Simulation summary

Crystal; Space group; System; Method; Remark; Result
CuScTe2; R3m, rhombohedral; -; r2SCAN+rVV10; -; "distance to the convex hull 8 meV atom⁻¹; E_coh 4.26 eV atom⁻¹; mass per unit volume 5.80 g/cm3; formation enthalpy with spin-orbit coupling -0.909 eV atom⁻¹"
CdScNpO6; P-31c, trigonal; -; r2SCAN; -; "⟨q_Bader⟩(Cd) 1.43 e; ⟨q_Bader⟩(Sc) 2.09 e; ⟨q_Bader⟩(Np) 2.90 e; ⟨q_Bader⟩(O) -1.07 e"
Sr2Ir3Sn; R-3m, rhombohedral; -; r2SCAN; -; "elastic constant C11 200 GPa; elastic constant C12 90.0 GPa; elastic constant C13 86.5 GPa; elastic constant C33 216 GPa; elastic constant C44 40.1 GPa; elastic constant C14 4.9 GPa"
BaSr3P2Br2; Cm, monoclinic; -; r2SCAN+rVV10 shifted to the HSE06 gap; -; "static refractive index n(0) 2.27; high-frequency dielectric constant ε∞ 5.16; optical constant n at 589 nm 2.58; long-wavelength Δn 0.020; birefringence at a wavelength of 589 nm 0.124; direct absorption onset at α = 1 μm⁻¹ 2.22 eV"
Zn0.4375Cd0.5625Se/Zn0.375Mg0.625Se0.75Te0.25 on InP(001); -; -; HSE06+SOC; -; "conduction-band edge of Zn0.375Mg0.625Se0.75Te0.25 above that of Zn0.4375Cd0.5625Se 0.771 eV; valence-band edge of Zn0.4375Cd0.5625Se above that of Zn0.375Mg0.625Se0.75Te0.25 0.00352 eV; calculated band gap of Zn0.4375Cd0.5625Se 1.68 eV; calculated band gap of Zn0.375Mg0.625Se0.75Te0.25 2.46 eV"
Tm4B3C4; P-1; -; r2SCAN; -; bulk modulus B0 136 GPa
CaAg5In7; Imm2; -; r2SCAN; -; "average Bader volume of Ca 16.0 Å³; average Bader volume of Ag 20.5 Å³; average Bader volume of In 23.6 Å³"
Ba3Ir2O9; R-3c, rhombohedral; calculated at 600 K; r2SCAN; -; "median mean free path (MFP) of heat-conducting phonons 5.6 nm; v_median of heat-carrying phonons 2.0 km s⁻¹; κ-weighted median phonon relaxation time 2.7 ps"
crystalline Ti3Nb gate on a-ZrO2, with 4.5 O/nm² at the interface; -; -; r2SCAN; a learned potential made the glass; "work function Φ of the detached electrode 4.241 eV; W_sep (unrelaxed) 4.583 J/m^2"
ScAu; Pm-3m, cubic; isolated Se impurity; r2SCAN; "it replaces Au; with a chemical potential of -1.28 eV for the replaced atom"; E_sol relative to the pure solute element -2.16 eV
tetragonal CdSnP2(110)/cubic CuBr(110) heterojunction; -; -; r2SCAN+rVV10; not checked against measurements; "valence-band edge of CdSnP2 above that of CuBr -0.53 eV; conduction-band edge of CdSnP2 above that of CuBr -0.56 eV"
TaPdTe5; Cmcm; -; r2SCAN+rVV10; -; "elastic constant C44 4.0 GPa; elastic constant C55 37.1 GPa; elastic constant C66 10.2 GPa"